First-principles data

The (112) surface of TaGa3 (I4/mmm) was studied in RPBE, where its DFT-RPBE adsorption energy Ead of molecularly adsorbed H2 equals -0.57 eV.